Computed values

[DFT (r2SCAN)] Ca8MgAu2 in C2/m: electronic density of states at the Fermi level N(E_F) = 0.70 per eV per atom
[DFT (r2SCAN)] TiPdNiAl in P-6m2, (10-10)-plane biaxial strain: +1%: E_strained − E_unstrained = 2.310 meV atom⁻¹, average of the two in-plane principal stresses (tension taken as positive) = 2.633 GPa
[r²SCAN+SOC] V3Zn2N in P4132, valence-band holes (remark: The undoped crystal's own electrons and holes change the coefficient by 10 μV/K or more up to 10²¹ per cm³ at 300 K, up to 10²¹ at 600 K and up to 10²¹ at 900 K, and the second set's often at heavier doping and lower temperature too. Those values, of which some even have their sign reversed, hang on the overlap, and on giving electrons and holes the same relaxation time. r2SCAN can close a real gap. HSE06 gives these bands no gap): Seebeck coefficient at 900 K and a carrier concentration of 1e+18 cm⁻³ = 1 uV/K, Seebeck coefficient at 900 K and a carrier concentration of 1e+19 cm⁻³ = 1 uV/K, Seebeck coefficient at 900 K and a carrier concentration of 1e+20 cm⁻³ = 3 uV/K, Seebeck coefficient at 900 K and a carrier concentration of 1e+21 cm⁻³ = 20 uV/K
[CAM-B3LYP] γ-CuBr in F-43m, on the r2SCAN structure: theoretical direct gap E_g^dir = 5.08 eV; vs lab value: band gap = 3.08 eV (γ, 0 K, direct)
[DFT (r2SCAN)] Heusler Co2TiSi: ρ = 6.90 g cm⁻³, energy relative to the most stable decomposition products = -98 meV atom⁻¹, atomisation energy per atom = 5.39 eV per atom, density of states at the Fermi energy = 0.20 per eV per atom
[DFT (r2SCAN)] MgNb4O10 in P1: maximum squared thickness-shear coupling factor = 2.0 %, maximum effective transverse piezoelectric stress constant of a clamped thin film = 0.96 C m⁻², highest piezoelectric harvester figure of merit = 5.0 GPa
[DFT (r2SCAN)] MgHfCo2 in Fm-3m: ε_2 at 0.5 eV excluding the intraband (Drude) term = 37, ε_2 at 0.75 eV excluding the intraband (Drude) term = 36, ε_2 at 1 eV excluding the intraband (Drude) term = 33, ε_2 at 1.25 eV excluding the intraband (Drude) term = 32, ε_2 at 1.5 eV excluding the intraband (Drude) term = 29, ε_2 at 2 eV excluding the intraband (Drude) term = 20
[DFT (r2SCAN)] TiSb(PO4)3 in R3c: m_n* parallel to the (001) plane = 3.0 mₑ, m_e*[001] = 2.8 mₑ
[DFT (r2SCAN)] Ga3P2As in P-4m2, on the lattice of In3P2As: theoretical energy gap = 0.00 eV
[DFT (r2SCAN)] RhPd4Cu5 in P4/mmm: ε_2 at 0.5 eV excluding the intraband (Drude) term = 58, ε_2 at 0.75 eV excluding the intraband (Drude) term = 37, ε_2 at 1 eV excluding the intraband (Drude) term = 28, ε_2 at 1.25 eV excluding the intraband (Drude) term = 25, ε_2 at 1.5 eV excluding the intraband (Drude) term = 25, ε_2 at 2 eV excluding the intraband (Drude) term = 20
[r²SCAN+U+rVV10] Tl6VBr8 in Fm-3m: main component V_zz of the EFG tensor at Tl = 7.87 ×10²¹ V/m², EFG asymmetry (Tl) = 0.48, main component V_zz of the EFG tensor at V = 0.00 ×10²¹ V/m²
[r²SCAN+rVV10] K4Na2BiSb in P-6m2: convex hull distance ΔE_hull = 1 meV atom⁻¹, atomisation energy per atom = 1.97 eV per atom, ρ = 2.93 g cm⁻³, formation energy with SOC = -0.549 eV per atom
[r²SCAN+rVV10] C32H36N8O2Tl2 in P-1: mean net atomic charge of Tl from Bader analysis = 1.12 e, mean net atomic charge of C from Bader analysis = 0.04 e, mean net atomic charge of O from Bader analysis = -1.20 e, mean net atomic charge of N from Bader analysis = -0.48 e, mean net atomic charge of H from Bader analysis = 0.07 e
[r²SCAN+rVV10 with HSE06 band edges] CaMg2As2 (0001)/GaSb (111)A interface: valence band offset ΔE_v (positive if lower in the substrate) = -0.75 eV, conduction band offset ΔE_c (positive if lower in the substrate) = 0.48 eV
[DFT (r2SCAN)] Ca3BCNCl2 in Pnma: ε_inf = 4.01, ionic contribution to the dielectric constant = 5.76, real part of the refractive index = 2.00, Δn = 0.189, electronic zero-frequency reflectivity R(0) = 0.111, electronic polarizability α_e = 17.8 Å³ per formula unit
[r²SCAN+rVV10] Zn2(SeO3)Cl2 in P21/c: main component V_zz of the EFG tensor at Se = -35.7 ×10²¹ V/m², EFG asymmetry (Se) = 0.07
[DFT (PBEsol)] Ti2Mo2Rh in I4/mmm, molybdenum-site manganese (Mn_Mo), 1/10 substitution: substitution energy = 0.32 eV
[hybrid DFT (HSE06)] C18H10O3S3 in P-1: theoretical energy gap = 1.85 eV
[DFT (r2SCAN)] Zr3Pd3ZnIn2 in Amm2: shortest Pd–Zn bond length = 2.58 angstrom, shortest Pd–In bond length = 2.71 angstrom, shortest Zr–Pd bond length = 2.78 angstrom
[HSEsol+SOC] ordered InSe0.75S0.25, two-dimensional crystal (remark: doubtful): ionization energy = 6.56 eV
[r²SCAN+rVV10] KCuThSe2S in Cmcm: theoretical direct band gap with SOC = 1.99 eV
[DFT (r2SCAN)] LaMg6In2 in P4/mmm: bulk resistivity times mean free path along the axis where the product is largest = 19.4 ×10⁻¹⁶ Ω m²
[DFT (r2SCAN)] (201) MgAl4Te7 surface in C2: γ_surf = 0.39 J m⁻²
[DFT (r2SCAN)] non-crystalline Co72Fe18B10 (remark: a learned potential made the glass): mass density = 8.39 g cm⁻³